DFT results

According to DFT-r2SCAN, Eu(OH)₂·H₂O (P2₁/m, no. 11) has a ΔHf of -1.59 eV/atom.

According to DFT-HSE06, CoMnS3 (P-1) has a calculated E_gap of 0.43 eV.

According to WC, YInS₂ (R-3m, no. 166) has a ΔHf of -1.60 eV/atom.

According to DFT-HSE06, HoTaO4 (C2/c) (remark: 4f levels left out) has a calculated Eg (direct) of 5.91 eV, a calculated energy gap including spin-orbit interaction of 5.71 eV and a calculated direct band gap with SOC of 5.87 eV.

At the r²SCAN+rVV10 level, a-Si₀.₇₃Al₀.₂₂Ca₀.₀₅O₁.₈₄ (remark: a learned potential made the glass; this method failed its lab check; its conductivities tend to be low) shows an AF thermal conductivity at 600 K of 1.11 W/mK.

At the r²SCAN with HSE06 band edges level, Te substituting for Sb (Te_{Sb}) in La₃SbO₃ (C2/m, no. 12) shows a (+/0) defect level above the top of the valence band of 0.63 eV, a donor ionization energy (+/0) of 0.67 eV, an acceptor ionization energy (0/-) of 0.89 eV and a (0/-) defect level below the bottom of the conduction band of 0.41 eV.

According to r²SCAN+rVV10 with HSE06 band edges, Pb(111) on HfGeO4(112) (scheelite structure) has an electron barrier height of 3.00 eV.

According to DFT-HSE06, AgGa2O3(OH) (Pmn21) has a calculated E_gap of 2.86 eV.

At the DFT-r2SCAN level, the (11-20) surface of La3AgSiS7 (P63) (ending in half a plane of Ag2Si2S2 over S) shows a γ_surf of 0.83 J/m2.

At the optB88-vdW level, Mg₅Ta₄ (I4/mmm, no. 139) shows a density of states within about 0.4 eV of the Fermi energy of 0.603 states/eV per atom.

According to DFT-HSE06, NiAlCr₄S₈ (F-43m, no. 216) has an electronic part of the relative permittivity (εel) of 8.55, a refractive index of 2.92, a birefringence δ of 0.000, a reflectivity below the band gap of 0.240 and an electronic polarizability volume of 41.3 Å³ per formula unit.

At the r²SCAN+rVV10 level, SrTmInBr₆ (P-31c, no. 163) shows a me* of 1.20 mₑ.